Calculated properties

PET-OMat-S (machine-learned potential) run on Cu4SnSb [P4/mmm, No. 123] (remark: doubtful: the cell is unstable against strain in DFT) finished: shear modulus (Hill average) = 18.39 GPa, Young's modulus (Hill average) = 51.71 GPa, elastic constant C11 = 92.95 GPa, elastic constant C12 = 86.13 GPa, elastic constant C13 = 70.10 GPa, elastic constant C33 = 219.5 GPa
PET-OMat-S (machine-learned potential) run on Ti2TaC [P6_3/mmc, No. 194] (remark: doubtful: the cell is unstable against strain in DFT) finished: shear modulus (Hill average) = 29.59 GPa, Young's modulus (Hill average) = 83.52 GPa, elastic constant C11 = 224.9 GPa, elastic constant C12 = 187.1 GPa, elastic constant C13 = 86.69 GPa, elastic constant C33 = 250.2 GPa
LDA run on ordered CuIn0.5Ga0.5O2 [P2/m, No. 10] finished: shear modulus (Hill average) = 50.18 GPa, Young's modulus (Hill average) = 137.0 GPa, Poisson's ratio (Hill average) = 0.365, longitudinal speed of sound in a polycrystal = 6.012 km/s, transverse speed of sound in a polycrystal = 2.773 km/s
BEEF-vdW run on BaSrHgGe [F-43m, No. 216], with the lattice vectors of BaSrHgSn finished: shear modulus (Hill average) = 14.07 GPa, Young's modulus (Hill average) = 33.71 GPa, elastic constant C11 = 45.52 GPa, elastic constant C12 = 5.12 GPa, elastic constant C44 = 11.01 GPa, Poisson's ratio (Hill average) = 0.198